Simulation summary

r2SCAN gives CaMo6S8 (space group R-3) a cell volume V (hexagonal axes) of 841.5 Å³, a number of atoms in the cell of 45 and a volume per atom of 18.70 Å³.
PET-MAD-S 1.6 (machine-learned potential) predicts that Ta3CN2 (space group Amm2) has a cell volume V (12 atoms) of 139.9 Å³.
MACE-MPA-0 (machine-learned potential) predicts that HfCoPdIn (space group P4_2/mmc) has a unit cell volume of 132.2 Å³ and a number of atoms in the cell of 8.
rev-vdW-DF2 gives Hf2Pt3S5Se5 (space group P3m1) a unit cell volume of 316.4 Å³ and a number of formula units Z of 1.
r²SCAN+D3(BJ) gives TiSe2Br2 (space group C2/m) a cell volume of 507.2 Å³ and a number of formula units Z of 4.
LDA gives InAlN2 (space group P3m1) a conventional cell volume of 50.66 Å³, a number of atoms in the cell of 4 and a volume per atom of 12.66 Å³.
PBE predicts that 2H-GaP has a volume of the conventional unit cell (Z = 2) of 83.33 Å³.
EAM (force field) predicts that Ni3PdCu (space group Cmcm) has a cell volume V of 239.9 Å³ and a number of formula units Z of 4.